ScTaCo2Bi2 (I-42d) by r2SCAN => total magnetic moment 0.00 μB per formula unit
TlIn2NpBr6 (R3) by r2SCAN+rVV10 => total magnetic moment 4.0 μB per formula unit
Pu2O2ICl (P4mm) by r2SCAN (remark: doubtful: the cell isn't fully relaxed; another spin order may be lower) => total magnetic moment 10.00 μB per formula unit
ScV2Os (Fm-3m) by r2SCAN => total magnetic moment 2.94 μB per formula unit
Zr2CrN (P6_3/mmc) by PBEsol (remark: another spin order may be lower) => total magnetic moment 1.97 μB per formula unit
Ti5Co6Ni (Immm) by r2SCAN => total magnetic moment 5.47 μB per formula unit
Ag2NiPbO4 (P2/m) by BEEF-vdW (remark: not the ground state) => total magnetic moment 1.97 μB per formula unit
Y5ZnSb3 (P6_3/mcm) by r2SCAN+rVV10 => total magnetic moment 2.31 μB per formula unit
Tl2NiBr5 (I4mm) by r2SCAN+U+rVV10 => total magnetic moment 1.00 μB per formula unit
Fe2CoSi (I-4m2) by r2SCAN (remark: another spin order may be lower) => total magnetic moment 5.24 μB per formula unit
MoB2O6 (Cm) by r2SCAN => total magnetic moment 0.00 μB per formula unit
hollandite KIr4O8 (C2/m) by r2SCAN => total magnetic moment 0.00 μB per formula unit
Ca2CuIn (Fmmm) by r2SCAN => total magnetic moment 0.00 μB per formula unit
MnGa2S4 (R3m) by LDA (remark: another spin order may be lower) => total magnetic moment 4.19 μB per formula unit
BaHgSi (P63/mmc) by r2SCAN => total magnetic moment 0.00 μB per formula unit
MgCo2F6 (P-31m) by LDA (remark: another spin order may be lower) => total magnetic moment 6.00 μB per formula unit
LuCo3Ni2 (P6/mmm) by r2SCAN => total magnetic moment 5.85 μB per formula unit
cubic MnZrF6 (Fm-3m) by PBEsol (remark: other calculations of this phase find no net moment) => total magnetic moment 5.00 μB per formula unit
Ti5Co3 (P4/mmm) by r2SCAN => total magnetic moment 1.94 μB per formula unit
PtGe2O6 (P4_2/mnm) by r2SCAN+rVV10 => total magnetic moment 0.00 μB per formula unit
HfWCTi (R3m) by PBEsol => total magnetic moment 0.41 μB per formula unit
Li3VO4 (I-42m) by r2SCAN => total magnetic moment 0.00 μB per formula unit
LaRu2GeP (I4mm) by optB86b-vdW => total magnetic moment 0.00 μB per formula unit
NbVCN (P-6m2) by optB88-vdW (remark: another spin order may be lower) => total magnetic moment 0.52 μB per formula unit
Ti5O6 (Cm) by r2SCAN+U => total magnetic moment 0.00 μB per formula unit
BiHgO2I (Cmcm) by r2SCAN+rVV10 => total magnetic moment 0.00 μB per formula unit
GaVTe4 (P2/m) by LDA => total magnetic moment 0.00 μB per formula unit
SmAgTe2 (P-3m1) by r2SCAN (remark: 4f moments left out) => total magnetic moment 0.00 μB per formula unit
CrOs2Rh2 (R-3m) by r2SCAN => total magnetic moment 0.00 μB per formula unit
Cd2MnS3 (P6_3mc) by LDA (remark: not the ground state) => total magnetic moment 5.00 μB per formula unit
KCuMnS2 (I-4m2) by PBEsol (remark: other calculations of this phase find no net moment) => total magnetic moment 5.0 μB per formula unit
MgMnO3 (Pm-3m) by PBEsol (remark: another spin order may be lower) => total magnetic moment 3.0 μB per formula unit